Computed values

When orthorhombic TaSi2 (space group Pnma) is calculated with DFT (LDA), the D(E) averaged from about 0.4 eV below to about 0.4 eV above EF is 0.442 states/eV per atom.